Computed values

hexagonal Be$_{5}$Sc [P6/mmm] / SevenNet-l3i5 (machine-learned potential) / volume of the unit cell 62.38 Å³ / number of formula units Z 1
hexagonal Ti$_{4}$AuInC$_{2}$ [P-6m2] / HSE06 / cell volume V 114.1 Å³ / number of atoms in the cell 8
Tl2Te5 [I4/m] / MACE-MPA-0 (machine-learned potential) / volume of the conventional unit cell (14 atoms) 492.1 Å³
cubic Rb$_{2}$CuFeCl$_{6}$ [Fm-3m] / HSE06+D3 / unit cell volume 932.4 Å³ / number of atoms in the cell 40
LiPN2 [P43212] / r2SCAN / volume of the unit cell (Z = 4) 150.2 Å³
triclinic Ba$_{4}$Hg$_{2}$AsP$_{3}$ [P1] / PBEsol / conventional cell volume (20 atoms) 603.3 Å³
orthorhombic SrHfO$_{3}$ (strontium hafnate) [Amm2] / PET-OMAD-S (machine-learned potential) / unit-cell volume (10 atoms) 137.8 Å³ / volume per atom 13.78 Å³
tetragonal BaCuPS$_{4}$ [I-4] / PBEsol / volume of the unit cell (14 atoms) 353.0 Å³ / volume per atom 25.21 Å³